Calculated properties

SSiV₂ (space group P6̄m2)
functional: GGA-PBE
total spin moment per formula unit: 0.00 μB

LiMg₄Sn₂ (space group P4/mmm)
functional: GGA-PBEsol
magnetic moment: 0.00 μB/formula unit

ZrVO4 (space group I41md)
functional: r2SCAN+U
magnetic moment: 1.00 μB per formula unit

CuSb₂Sm (space group P4/nmm)
functional: r²SCAN
remark: 4f moments left out
magnetic moment: 0.00 μB per formula unit

InRhRuTa (space group F4̄3m)
functional: r²SCAN
magnetic moment: 0.9 μB per formula unit

O₃Ru (space group Pm3̄m)
functional: r²SCAN
net moment per formula unit: 0.00 μB

CdInBr3 (space group Pnma)
functional: r2SCAN+rVV10
total magnetic moment per formula unit: 0.00 μB

CoNi (space group R-3m)
functional: TM
total spin moment per formula unit: 2.36 μB

Ba₂F₆O₂ (space group P1̄)
functional: r²SCAN
total magnetic moment per formula unit: 0.00 μB

β-NbPt₃
functional: r²SCAN
total spin moment per formula unit: 0.00 μB

HfMn₂O₈Te (space group Cmmm)
functional: MS-PBEl
remark: another spin order may be lower
net moment: 6.0 μB/formula unit

PtS₂Se₂V (space group P3m1)
functional: LDA
remark: another spin order may be lower
net moment m per formula unit: 1.04 μ_B

K2BaIrO4 (space group I-4m2)
functional: optPBE-vdW
total magnetic moment: 0.00 μB per formula unit

Hf₅MnSb₂ (space group I4/mcm)
functional: r²SCAN
net moment: 1.81 μB/formula unit

Al₂C₂Mn₃V (space group P6₃/mmc)
functional: r²SCAN
remark: the magnetic order is undecided
total magnetization: 7.34 μB per formula unit

Au₂CoSn (space group F4̄3m)
functional: rev-vdW-DF2
remark: another spin order may be lower
magnetic moment per formula unit: 1.25 μB